Calculated properties

| Crystal | Functional | Formation energy per atom [eV atom⁻¹] | measured |
|---|---|---|---|
| portlandite hydrated lime | revPBE | -1.8 | formation enthalpy -2.0451 eV/atom (298 K) |